| compound | space group | theory | result |
|---|---|---|---|
| La$_{7}$Ni$_{3}$ | P6$_{3}$mc, #186 | r2SCAN | formation energy -0.20 eV/atom |
| Rb2Li2ZrTe4 | Ibam | r2SCAN | volume 35.9 Å³ per atom |